According to r2SCAN meta-GGA, LuCd4O(BO3)3 in Cm has a unit cell volume (Z = 2) of 423.4 Å³.
According to DFT (PBEsol), SiB6 in Pm-3m has a unit cell volume of 69.56 Å³ and a number of formula units Z of 1.
At the r2SCAN+U level, Hg5CrO6 in C2/c shows a unit cell volume (48 atoms) of 873.6 Å³.
At the DFT (PBE) level, bcc elemental iron in Im-3m shows a unit cell volume of 22.65 Å³, a number of atoms in the cell of 2 and a volume per atom of 11.32 Å³.
At the r2SCAN meta-GGA level, CuAl2-type Ta2Ni in I4/mcm shows a unit cell volume of 185.4 Å³ and a number of formula units Z of 4.
According to DFT (PBEsol), Rh6CuNiAl4 in I4/mmm has a unit cell volume of 309.1 Å³ and a number of formula units Z of 2.
At the DFT-LDA level, Cd3PbTe4 in Pm-3m shows a unit cell volume (8 atoms) of 224.6 Å³ and a volume per atom of 28.08 Å³.
At the r2SCAN+U level, FeVMoO7 in P-1 shows a unit cell volume (20 atoms) of 287.8 Å³.
According to PET-OMat-S (machine-learned potential), AlB2-type tantalum diboride in P6/mmm has a unit cell volume (3 atoms) of 27.65 Å³ and a volume per atom of 9.215 Å³.
At the r2SCAN+U+rVV10 level, K3Mo2Cl9 in P63/m shows a unit cell volume of 741.7 Å³, a number of formula units Z of 2 and a volume per atom of 26.49 Å³.
At the SevenNet-l3i5 (machine-learned potential) level, K2HgSnSe4 in I-42m shows a unit cell volume (16 atoms) of 485.8 Å³.
According to r2SCAN meta-GGA, hexagonal YPdAl in P-62m has a unit cell volume (9 atoms) of 178.6 Å³.